We ran HSE12s+SOC on PtTiNb2S8 (platinum titanium niobium sulfide) (P3m1, no. 156) (+1.2% biaxial strain in the (0001) plane) and found that its calculated VBM–CBM gap is 0.00 eV.
When CdZn3Te4 (cadmium zinc telluride) (I-42m, no. 121) is calculated with PET-OMat-S (machine-learned potential), the C44 is 25.53 GPa, the Poisson's ratio νH in the Hill approximation is 0.300, the longitudinal sound velocity vl (polycrystalline) is 3.467 km s⁻¹, the polycrystalline transverse sound velocity is 1.852 km s⁻¹ and the elastic Debye temperature θD is 195.8 K.
When MgTiIr2 intermetallic (P4/mmm, no. 123) is calculated with r2SCAN meta-GGA, the product of resistivity and electron mean free path along the least favourable axis is 245 ×10⁻¹⁶ Ω m².
We ran r2SCAN+rVV10 on I4/mmm In(001) on I4/mmm MoSi2(110), fit 4 and found that its interface separation energy is 1.68 J m⁻², its shortest interatomic distance across the interface is 2.74 Å and its contact potential difference V_CPD is -0.0806 eV.
We ran r2SCAN+U+rVV10 on C9H10CoO9 (P-1, no. 2) and found that its E_hull is 111 meV/atom and its density is 2.01 g/cm^3.
When positive charge carriers (holes) in Ag2CdGeO4 (I-4, no. 82) is calculated with r2SCAN with spin–orbit coupling (remark: The undoped crystal's own electrons and holes change the coefficient by 10 μV/K or more up to 10²⁰ per cm³ at 300 K, up to 10²⁰ at 600 K and up to 10²¹ at 900 K, and the second set's often at heavier doping and lower temperature too. Those values, of which some even have their sign reversed, hang on the overlap, and on giving electrons and holes the same relaxation time. r2SCAN can close a real gap. HSE06 gives these bands a gap of 0.83 eV), the Seebeck coefficient S at T = 300 K and doping concentration 1e+18 cm⁻³ is -18 uV/K, the Seebeck coefficient S at T = 300 K and doping concentration 1e+19 cm⁻³ is -10 uV/K, the Seebeck coefficient S at T = 300 K and doping concentration 1e+20 cm⁻³ is 47 uV/K and the Seebeck coefficient S at T = 300 K and doping concentration 1e+21 cm⁻³ is 46 uV/K.
When AuBaP3Si2 (P2_1/m, no. 11) is calculated with HISS, the cell volume per atom is 23.4 Å³/atom.
We ran r2SCAN+rVV10 on HSe2Ta (R3m, no. 160) and found that its mn* parallel to the (001) plane is 0.66 m₀ and its effective electron mass in the c direction is 0.54 m₀.
When SrPd5Au7 intermetallic (Imm2, no. 44) is calculated with r2SCAN meta-GGA, the plasma frequency ωp is 4.21 eV, the Fermi-surface rms average of vF is 5.48 ×10⁵ m/s, the figure of merit ρ0λ is 16.7 ×10⁻¹⁶ Ω m², the smallest principal plasma frequency is 3.99 eV, the maximum plasma energy ħω_p is 4.34 eV and the best-axis ρλ is 15.0 ×10⁻¹⁶ Ω m².
When defect chalcopyrite mercury gallium telluride is calculated with r2SCAN meta-GGA (remark: no self-trapped carrier was found), the energy gain upon hole self-trapping is 0.00 eV.
When Br2GeIRb (P2_1/m, no. 11) is calculated with r2SCAN+rVV10, the normalized first moment of the occupied I 5p projected density of states about the VBM is -1.09 eV, the Br 4p electron count per atom (filled states) is 5.4 and the normalized first moment of the occupied Br 4p projected density of states about the VBM is -1.85 eV.
When substitutional As on the Si site (AsSi) in SiS2 (silicon disulfide) (P2_1/c, no. 14) is calculated with r2SCAN+rVV10 with HSE06 band edges, the unpaired-spin count for q = +1 is 0.00, the unpaired-spin count for q = 0 is 1 and the unpaired-spin count for q = -1 is 0.00.